Simulation summary

At the DFT-HSE06 level, S_N in BaSi7N10 (Pc) (crystallographic site 2a located at 0.22, 0.16, 0.34) shows a transition level above valence band (+1/0) of 4.06 eV, a transition level below conduction band (+1/0) of 1.21 eV, a transition level above valence band (0/-1) of 4.20 eV and a transition level below conduction band (0/-1) of 1.08 eV. At the HSE06 + spin-orbit coupling level, conduction electrons in Pd2GeO6 (C2/m) shows a Seebeck coefficient at 300 K (doping 1e+18 per cm³) of -502 μV/K, a Seebeck coefficient at 300 K (doping 1e+19 per cm³) of -307 μV/K, a Seebeck coefficient at 300 K (doping 1e+20 per cm³) of -132 μV/K and a Seebeck coefficient at 300 K (doping 1e+21 per cm³) of -63 μV/K. At the r2SCAN+U level, Mg3Ge3V2O12 (C2/c) shows a volume of 10.8 Å³ per atom. At the DFT-r2SCAN level, Ti4AuSi4 (C2/m) shows a permittivity at 633 nm (ε1) of 2.4 and a permittivity at 633 nm (ε2) of 20. According to DFT-r2SCAN, In3SiCN3 (Pm) has a hole mass (harmonic mean over directions) of 0.355 m_e. At the PBE0 level, Vac_O-Y_Al in sapphire (Al2O3) shows a transition level above valence band (+2/+1) of 3.73 eV, a transition level above valence band (+1/0) of 4.68 eV, a transition level above valence band (0/-1) of 7.31 eV and a transition level above valence band (-1/-2) of 8.23 eV. At the r2SCAN with HSE06 band edges level, Nd_Bi in gamma-BiB3O6 (P2_1/c) (in the growth limit that most favours this defect) shows a formation energy with Fermi level in mid gap of 0.15 eV. At the r2SCAN + spin-orbit coupling level, Ba2SnTe2S2 (P2_1/m) (remark: The undoped crystal's own electrons and holes change the coefficient by 10 μV/K or more up to 10¹⁸ per cm³ at 900 K, and the second set's often at heavier doping and lower temperature too. Those values hang on the gap, and on giving electrons and holes the same relaxation time. r2SCAN usually makes a gap too narrow. HSE06 gives these bands a gap of 1.30 eV) shows a undoped Seebeck coefficient (600 K) of -261 μV/K and a undoped Seebeck coefficient (900 K) of -240 μV/K.